{"compound": "orthorhombic La4NiAu3", "space_group": "Pmm2, no. 25", "method": "DFT-r2SCAN", "mean Bader charge on lanthanum atoms [e]": 1.41, "mean Bader charge on nickel atoms [e]": -1.19, "mean Bader charge on gold atoms [e]": -1.48}